First-principles data

GdSeI (Pmmn) by r2SCAN+rVV10 -> electron affinity (EA) of a single layer 4.12 eV, layer thickness z_max − z_min from atomic coordinates 6.74 Å, stacking period per layer in the parent crystal 8.87 Å, minimum interlayer atom–atom distance 4.19 Å
In2HfI6 (R-3) by r2SCAN+rVV10 -> electron affinity (EA) of a single layer 3.75 eV, layer thickness z_max − z_min from atomic coordinates 3.30 Å, layer strain upon isolation from the bulk -0.3 %, stacking period per layer in the parent crystal 6.43 Å, minimum interlayer atom–atom distance 4.03 Å
SrAu2SnS4 (I222) by r2SCAN+rVV10 -> electron affinity (EA) of a single layer 3.74 eV, layer thickness z_max − z_min from atomic coordinates 2.94 Å, stacking period per layer in the parent crystal 4.02 Å, minimum interlayer atom–atom distance 3.11 Å
In2Te3 (C2/m) by r2SCAN+rVV10 -> electron affinity (EA) of a single layer 4.03 eV, layer thickness z_max − z_min from atomic coordinates 5.28 Å, stacking period per layer in the parent crystal 7.48 Å, minimum interlayer atom–atom distance 4.03 Å
Gd(NO3)(OH)2 (P2_1) by r2SCAN+rVV10 -> electron affinity (EA) of a single layer 4.19 eV, layer thickness z_max − z_min from atomic coordinates 8.85 Å, stacking period per layer in the parent crystal 7.61 Å, minimum interlayer atom–atom distance 1.85 Å